{"compound": "CoGdH₆", "space_group": "#166", "method": "DFT (r2SCAN)", "energy above the ground-state hull [meV per atom]": 0.0, "cohesive energy [eV per atom]": 3.25, "D_calc [g/cm3]": 6.13}
{"compound": "Bi₂VTi₆", "space_group": "#189", "method": "DFT (r2SCAN)", "Vzz at the V nucleus [×10²¹ V/m²]": 4.16, "ηQ(V)": 0.00, "unsigned quadrupole coupling constant (QCC) of V [MHz]": 5.23, "highest zero-field quadrupole resonance frequency of the V nuclei [MHz]": 1.12, "Vzz at the Bi nucleus [×10²¹ V/m²]": 17.1, "ηQ(Bi)": 0.00}
{"compound": "SnCuPd₂", "space_group": "#123", "method": "HISS+SOC", "calculated Eg [eV]": 0.00}
{"compound": "SiB₆", "space_group": "#166", "method": "DFT (r2SCAN)", "average QTAIM charge of Si [e]": 1.79, "average QTAIM charge of B [e]": -0.30}
{"compound": "Sn₃VSSe₇", "space_group": "#156", "method": "rVV10", "volume per atom [Å³ per atom]": 25.1}
{"compound": "PtZrHfS₆", "space_group": "#8", "method": "DFT (r2SCAN)", "CBM effective mass [m_e]": 1.31}
{"compound": "V₂TaZrGe₂", "space_group": "#99", "method": "DFT (r2SCAN)", "average QTAIM charge of Zr [e]": 1.42, "average QTAIM charge of Ta [e]": 0.71, "average QTAIM charge of V [e]": 0.57, "average QTAIM charge of Ge [e]": -1.64}
{"compound": "PbTl₂GeCl₆", "space_group": "#12", "method": "r²SCAN+rVV10", "volume per atom [Å³ per atom]": 29.7}
{"compound": "CmIn", "space_group": "#123", "method": "DFT (r2SCAN)", "product of resistivity and electron mean free path along the least favourable axis [×10⁻¹⁶ Ω m²]": 57.5}
{"compound": "GaTi₄CN₂", "space_group": "#194", "method": "DFT (r2SCAN)", "incompressibility [GPa]": 208}
{"compound": "Al₅Ga₃N₇P", "space_group": "#156", "system": "Sc-for-Al substitution (ScAl) (site 1 of 5), site fraction 1/15", "method": "r²SCAN+D3(BJ)-ATM", "energy of substitution [eV]": -0.50}
{"compound": "UFeSe₃", "space_group": "#63", "method": "DFT (r2SCAN)", "ratio of bulk to shear moduli (K/G)": 2.01, "longitudinal sound velocity [km/s]": 3.97, "transverse sound velocity [km/s]": 2.17, "mean acoustic wave velocity [km/s]": 2.42, "Debye characteristic temperature [K]": 257, "minimum phonon thermal conductivity [W/m·K]": 0.59}
{"compound": "M-TaYO₄", "system": "(1 1 0) surface, thickness t = 9.5 Å", "method": "HSEsol", "surface electron affinity (EA) [eV]": 0.98}
{"compound": "Mn7Si", "space_group": "Fm-3m", "method": "DFT-PBEsol", "remark": "doubtful", "magnetic moment per atom [μ_B/atom]": 0.78}
{"compound": "CrPSe4", "space_group": "C2/m", "system": "at 600 K", "method": "r²SCAN+rVV10", "κ_lat (a axis) [W/m·K]": 3.7, "κ_lat (b axis) [W/m·K]": 2.4, "phonon thermal conductivity parallel to c [W/m·K]": 0.61}
{"compound": "C₁₅H₁₆N₅O₃", "space_group": "#2", "method": "hybrid DFT (HSE06)", "calculated Eg [eV]": 2.24}
{"compound": "AuK₂As", "space_group": "#63", "method": "r²SCAN+rVV10 shifted to the HSE06 gap", "index of refraction along a at a wavelength of 589 nm": 2.68, "index of refraction for b-polarized light (589 nm)": 3.62, "refractive index at 589 nm for light polarized along c": 3.94}
{"compound": "PuCsBr₂Cl₆", "space_group": "#2", "method": "r²SCAN+U", "average QTAIM charge of Cs [e]": 0.89, "average QTAIM charge of Pu [e]": 2.30, "average QTAIM charge of Br [e]": -0.03, "average QTAIM charge of Cl [e]": -0.52}
{"compound": "CrFe₂AgOF₈", "space_group": "#62", "method": "r²SCAN+U", "volume per atom [Å³ per atom]": 12.8}
{"compound": "Eu₃P₂S₈", "space_group": "#167", "method": "r²SCAN+rVV10", "energy above the ground-state hull [meV per atom]": 13, "cohesive energy [eV per atom]": 4.39, "D_calc [g/cm3]": 4.02}
{"compound": "Ca2YRuO6", "space_group": "C2/m", "method": "DFT-PBEsol", "remark": "not the ground state", "volume per atom [Å³ per atom]": 12.7}
{"compound": "Cr₂O₃(0001) covered by cubic CdS(111)B, coincidence cell 2", "method": "r²SCAN+rVV10", "ideal work of separation [J/m^2]": 0.983, "shortest nearest-neighbor distance across the interface [Å]": 2.22, "interfacial dipole energy [eV]": 0.208}
{"compound": "In₂Ni₃AgZr₂", "space_group": "#115", "system": "ε_[001] = -3%, uniaxial", "method": "DFT-PBEsol", "near-Fermi-level density of states (DOS, window half-width ≈ 0.2 eV) [states/eV per atom]": 0.666, "stress along the uniaxial loading direction (positive for tension) [GPa]": -2.094}
{"compound": "Sn₂InAg", "space_group": "#160", "method": "DFT (r2SCAN)", "density of states at the Fermi energy [per eV per atom]": 0.46}